First-principles data

r²SCANh predicts that LiThNSe (P4/nmm, tetragonal) has a unit cell volume of 151.1 Å³, a number of atoms in the cell of 8 and a volume per atom of 18.89 Å³.
DFT (r2SCAN) predicts that Nb<sub>2</sub>MnFe<sub>2</sub>Si (Cmcm, orthorhombic) has a unit cell volume of 322.1 Å³ and a number of formula units Z of 4.
r²SCAN+rVV10 gives GeS<sub>4</sub> (I4<sub>1</sub>/amd, tetragonal) a unit cell volume (20 atoms) of 533.2 Å³ and a volume per atom of 26.66 Å³.
hybrid DFT (HSE06) gives W<sub>2</sub>Ru<sub>2</sub>Cu<sub>3</sub>Ni (Fmmm, orthorhombic) a unit cell volume (32 atoms) of 416.6 Å³.